DFT results

Formula  Symmetry  Theory  Remark  Result
orthorhombic Sc4AlN5  Immm, No. 71  DFT (PBEsol)  -  unit cell volume 213.5 Å³; number of formula units Z 2
rocksalt CaTe  Fm-3m, No. 225  DFT (r2SCAN)  -  unit cell volume (Z = 4) 260.6 Å³
La2Cr2O3S2  I4/mmm  DFT (PBEsol)  not the ground state  unit cell volume (Z = 2) 266.2 Å³; volume per atom 14.79 Å³
CsGaBi  P4/nmm  r2SCAN+rVV10  -  unit cell volume 225.7 Å³; number of atoms in the cell 6
monoclinic Se  P2_1/c, No. 14  r2SCAN+D3(BJ)  -  unit cell volume (32 atoms) 975.0 Å³
orthorhombic SnGeO4  Pmn2_1, No. 31  rigid-ion Morse (force field)  -  unit cell volume (12 atoms) 127.7 Å³
trigonal Pt3SeTe5  P31m, No. 157  DFT (r2SCAN)  -  unit cell volume (Z = 1) 227.6 Å³
tetragonal Ba4Sr8MgIn3  I4mm, No. 107  DFT (PBEsol)  -  unit cell volume 1421 Å³; number of atoms in the cell 32
monoclinic Y7Co6Al5  C2/m, No. 12  DFT (r2SCAN)  -  unit cell volume (Z = 4) 1377 Å³
rhombohedral CuZn  R-3m, No. 166  SevenNet-0 (machine-learned potential)  -  unit cell volume (hexagonal axes, Z = 3) 77.86 Å³
monoclinic Cu2ZrTe3  C2/m, No. 12  MACE-MPA-0 (machine-learned potential)  -  unit cell volume (Z = 4) 618.9 Å³; volume per atom 25.79 Å³
tetragonal HfZr2GeO8  P-4m2, No. 115  DFT (PBE)  -  unit cell volume 135.1 Å³; number of formula units Z 1
rhombohedral Mg2CdCuS4  R3m, No. 160  DFT (PBEsol)  -  unit cell volume (hexagonal axes, 24 atoms) 410.5 Å³
triclinic Li5Nb2O8  P1, No. 1  DFT (r2SCAN)  -  unit cell volume (Z = 1) 157.3 Å³
rhombohedral CaGa2As2O7  R32, No. 155  DFT (PBEsol)  -  unit cell volume (hexagonal axes, 36 atoms) 547.5 Å³
HfPd2NiSi4  Pm  PET-OMat-S (machine-learned potential)  -  unit cell volume 121.2 Å³; number of formula units Z 1; volume per atom 15.15 Å³
hexagonal CsRbGd2O4  P-6m2, No. 187  DFT (r2SCAN)  -  unit cell volume 147.0 Å³; number of formula units Z 1; volume per atom 18.38 Å³
rhombohedral K2TeBr3I3  R3m, No. 160  PET-OMat-S (machine-learned potential)  -  unit cell volume (hexagonal axes, 27 atoms) 1154 Å³
orthorhombic CsErFeSe3  Cmcm, No. 63  DFT (r2SCAN)  -  unit cell volume 718.3 Å³; number of formula units Z 4; volume per atom 29.93 Å³
α-Hg2MoO4  C2/c, No. 15  DFT (r2SCAN)  -  unit cell volume (28 atoms) 462.3 Å³; volume per atom 16.51 Å³
monoclinic SnGe2Si5  Pm, No. 6  DFT (PBE)  -  unit cell volume 182.8 Å³; number of formula units Z 1
monoclinic In4N3P  Pm, No. 6  PET-OMat-S (machine-learned potential)  -  unit cell volume 147.0 Å³; number of formula units Z 1
CaIrO3-type Ga2O3  Cmcm, No. 63  SevenNet-0 (machine-learned potential)  -  unit cell volume 192.5 Å³; number of atoms in the cell 20
orthorhombic KAuO2  Cmcm, No. 63  DFT (PBE)  -  unit cell volume 329.9 Å³; number of formula units Z 4
trigonal Sn3Se2Te4  P-3m1, No. 164  rVV10  -  unit cell volume (9 atoms) 273.9 Å³; volume per atom 30.43 Å³
Si  -  SCC-DFTB (tight binding)  -  unit cell volume 162.7 Å³; number of atoms in the cell 8
B2 PtAl  Pm-3m  DFT (PBE)  -  unit cell volume (2 atoms) 29.52 Å³; volume per atom 14.76 Å³
Y3Lu5O4  C2  SevenNet-0 (machine-learned potential)  -  unit cell volume 459.0 Å³; number of atoms in the cell 24; volume per atom 19.12 Å³
monoclinic Zr5N6  C2/m, No. 12  DFT (PBEsol)  -  unit cell volume 277.2 Å³; number of formula units Z 2
tetragonal MgZnCdBeSe4  I-4, No. 82  hybrid DFT (HSE06)  -  unit cell volume 374.8 Å³; number of atoms in the cell 16
triclinic CoGa6O  P-1, No. 2  DFT (r2SCAN)  -  unit cell volume (64 atoms) 1027 Å³
orthorhombic CaFeCrO4  Pnma, No. 62  r2SCAN+U  -  unit cell volume (28 atoms) 292.9 Å³; volume per atom 10.46 Å³